Computed values

Compound & Space group & Functional & Spin moment of Cr [μB] \\
\hline
CrOCl & Pmmn & r2SCAN+D4 & 2.44 \\
Sr$_3$Cr$_2$O$_8$ & R$\bar{3}$m & r²SCAN & 0.75 \\